Computed values

Lu2MgRu (P4/mmm, no. 123)
functional: DFT-r2SCAN
cell volume V (4 atoms): 89.84 Å³

spinel CdCr2Se4 (Fd-3m)
functional: DFT-PBEsol
cell volume: 1217 Å³
number of formula units Z: 8

Cs2HgSe2 (C2/m)
functional: DFT-PBEsol
cell volume: 420.7 Å³
number of atoms in the cell: 10

Al2Ir3Mn2 (I4/mmm, no. 139)
functional: DFT-r2SCAN
cell volume V (14 atoms): 192.1 Å³

YRh3Ge2 (Imma)
functional: DFT-r2SCAN
unit-cell volume (Z = 4): 400.8 Å³
volume per atom: 16.70 Å³

Mg3WO6 (R3)
functional: DFT-r2SCAN
unit cell volume (hexagonal axes): 313.8 Å³
number of formula units Z: 3
volume per atom: 10.46 Å³

CuSc6Te2 (P-62m, no. 189)
functional: DFT-HSE06
unit-cell volume: 197.7 Å³
number of atoms in the cell: 9

BaPtSi3 (I4mm, no. 107)
functional: mBEEF
unit cell volume: 192.6 Å³
number of atoms in the cell: 10
volume per atom: 19.26 Å³

PbZrF8 (I-4m2)
functional: DFT-r2SCAN
unit cell volume: 253.0 Å³
number of formula units Z: 2
volume per atom: 12.65 Å³

Ga4I8LaTl (I-4, no. 82)
functional: r2SCAN+rVV10
conventional cell volume (28 atoms): 1009 Å³
volume per atom: 36.03 Å³

Ta3VSe10 (P-4)
functional: DFT-PBEsol
cell volume V: 354.1 Å³
number of atoms in the cell: 14
volume per atom: 25.30 Å³

BiBr6Cs2Tl (Fm-3m, no. 225)
functional: SevenNet-l3i5 (machine-learned potential)
unit cell volume: 1773 Å³
number of formula units Z: 4

BO4ScV (Pnma, no. 62)
functional: DFT-HSE06
unit cell volume: 276.1 Å³
number of atoms in the cell: 28

orthorhombic F3Y (Pnma, no. 62)
functional: DFT-r2SCAN
unit cell volume: 191.5 Å³
number of atoms in the cell: 16

w-BN (P63mc)
functional: rev-vdW-DF2
unit cell volume (Z = 2): 23.74 Å³
volume per atom: 5.934 Å³

Co5Mo2Rh (Amm2, no. 38)
functional: DFT-r2SCAN
unit cell volume: 190.8 Å³
number of formula units Z: 2